Simulation summary

[r²SCAN] Y5Sn2Ge2 (No. 64): ΔE_hull = 18 meV/atom, cohesive energy of the solid = 4.81 eV per atom, density of states at the Fermi level = 0.36 per eV per atom, bare Sommerfeld coefficient = 7.74 mJ/(mol K²), density ρ = 5.73 g cm⁻³, formation energy per atom including spin-orbit coupling = -0.933 eV per atom
[r²SCAN] MgRuIrSb (No. 216): ΔE_hull = 86 meV/atom, cohesive energy of the solid = 4.68 eV per atom, density of states at the Fermi level = 0.29 per eV per atom, bare Sommerfeld coefficient = 2.68 mJ/(mol K²), density ρ = 11.75 g cm⁻³, formation energy per atom including spin-orbit coupling = -0.242 eV per atom
[r²SCAN] AuZnSn2 (No. 160): ΔE_hull = 144 meV/atom, cohesive energy of the solid = 2.83 eV per atom, density of states at the Fermi level = 0.40 per eV per atom, bare Sommerfeld coefficient = 3.80 mJ/(mol K²), density ρ = 9.04 g cm⁻³, formation energy per atom including spin-orbit coupling = 0.022 eV per atom
[r²SCAN] Ba5Au3 (No. 140): ΔE_hull = 34 meV/atom, cohesive energy of the solid = 3.14 eV per atom, density of states at the Fermi level = 0.66 per eV per atom, bare Sommerfeld coefficient = 12.40 mJ/(mol K²), density ρ = 6.92 g cm⁻³, formation energy per atom including spin-orbit coupling = -0.590 eV per atom